TM predicts that wurtzite beryllia (P6_3mc) has a volume of the conventional unit cell (4 atoms) of 27.55 Å³. MACE-MPA-0+D3(BJ) (machine-learned potential) predicts that Sb2SSeTe (R3m) has a volume of the conventional unit cell (hexagonal axes) of 399.3 Å³ and a number of atoms in the cell of 15. r2SCAN predicts that Hf2RhGa2 (P4/mbm) has a volume of the conventional unit cell of 171.2 Å³ and a number of formula units Z of 2. r2SCAN gives Ca3GeS (Pm-3m) a volume of the conventional unit cell of 143.2 Å³ and a number of formula units Z of 1.